Simulation summary

BSeF (space group R3m)
functional: r2SCAN+rVV10 shifted to the HSE06 gap
optical absorption edge at 1 μm⁻¹ (direct transitions only): 5.10 eV
calculated offset of the absorption onset above the band gap: 1.04 eV
optical absorption edge at 10 μm⁻¹ (direct transitions only): 5.13 eV
optical absorption coefficient for vertical transitions at a wavelength of 589 nm: 0.00 per μm
ideal solar conversion efficiency of a 0.5 micron thick PV cell without phonon-assisted absorption: 0.0 %

C$_6$H$_4$Cl$_2$N$_2$NiO (space group P2/c)
functional: r2SCAN+rVV10
calculated E$_g$ (1L): 1.05 eV
calculated minimum direct band gap of the monolayer: 1.31 eV

Zr$_2$Mn$_2$Rh$_6$Ga$_3$Sn (space group R3m)
functional: r²SCAN
calculated energy gap: 0.00 eV

orthorhombic perovskite CuSeO$_3$
functional: r2SCAN+U
Λ$_{50}$ (r2SCAN+U phonon BTE, 300 K): 21.9 nm
r2SCAN+U BTE 4ph share of heat-carrying phonon scattering at T = 300 K: 8.0 %

BaMg$_2$Pd (space group Cmcm)
functional: HSE
remark: doubtful: it includes the strain energy of another functional's geometry
formation energy per atom: -0.51 eV atom⁻¹

Sr$_2$GeS$_3$ (space group C2/c)
functional: r²SCAN
unit cell dimension a: 13.13 Å
unit-cell parameter b: 5.975 Å
c-axis length: 8.338 Å
crystallographic density D$_x$: 3.684 g/cc
mean nearest-neighbour distance: 2.746 Å
∠(a, c) of the conventional cell: 108.5 degrees

Ga0.622In0.378Sb (space group F-43m), random alloy
functional: HSE
calculated energy gap: 0.57 eV

CeHf$_3$O$_8$ (space group P$\bar{1}$), at 300 K
functional: r²SCAN
phononic part of the thermal conductivity for heat flow along the crystallographic a axis: 3.4 W m⁻¹ K⁻¹
lattice thermal conductivity along the b axis: 3.6 W m⁻¹ K⁻¹
c-axis phonon thermal conductivity k$_{ph}$: 3.0 W m⁻¹ K⁻¹

PdZn/SiGe(001)
functional: r2SCAN with HSE06 band edges
remark: this method failed its lab check
E$_c$ − E$_F$ at the interface: 0.75 eV
E$_F$ − E$_v$ at the interface: 0.28 eV

ErAcNpO$_6$ (space group P$\bar{3}$1c)
functional: r²SCAN
remark: 4f levels left out
calculated energy gap: 2.19 eV

CoZnGe (space group P4/nmm)
functional: r²SCAN
resistivity–mean free path product along the worst axis: 12.0 ×10⁻¹⁶ Ω m²

HfSi$_2$ (space group C2/c)
functional: mBEEF
density of electronic states g(E) within roughly 0.4 eV on either side of the Fermi level: 0.231 states/eV per atom

Bi$_5$Fe$_2$O$_{12}$ (space group C2/m)
functional: r2SCAN+U
formation energy per atom: -1.33 eV atom⁻¹

CaScPuO6 (space group P-31c)
functional: r2SCAN+U
energy above the convex hull: 84 meV per atom
crystallographic density D$_x$: 5.61 g/cc

Li$_2$BeGeS$_4$ (space group I$\bar{4}$)
functional: r²SCAN
energy above the convex hull: 0.0 meV per atom
crystal binding energy relative to isolated atoms: 3.92 eV atom⁻¹
crystallographic density D$_x$: 2.53 g/cc

ordered Ba$_{1.5}$Ca$_{0.5}$Si (space group Ibam), barium-on-calcium antisite, in the growth that favours it most
functional: r2SCAN with HSE06 band edges
defect formation energy at the valence band maximum (q = +1): 0.78 eV
defect formation energy at the valence band maximum (q = 0): 0.38 eV